With DFT-HSE06, we obtain for O at the P position in monoclinic Sn$_2$Zn$_2$AsP$_3$ (C2, no. 5) (Wyckoff position 2b at (0, 0.78, 0.5)) (remark: further charges may be stable) a (1+/1-) transition level above the valence band of 0.76 eV and a (1+/1-) transition level below the conduction band of 0.63 eV.
With DFT-r2SCAN, we obtain for triclinic In$_2$Cd$_2$Ag$_2$TeSe$_5$ (P1, no. 1) a calculated E$_{gap}$ of 0.23 eV.
With DFT-r2SCAN, we obtain for Sr3Au4Ge4 (Immm) a density of states at the Fermi level of 0.48 per eV per atom.
Calculations on LaMnNiSi2 (I-4m2) with DFT-r2SCAN yield a La 5d contribution to N(E$_F$) in states per eV per La atom of 0.33, a La 4f contribution to N(E$_F$) in states per eV per La atom of 0.064, a Mn 3d contribution to N(E$_F$) in states per eV per Mn atom of 0.37, a Ni 3d contribution to N(E$_F$) in states per eV per Ni atom of 0.47 and a Si 3p contribution to N(E$_F$) in states per eV per Si atom of 0.21.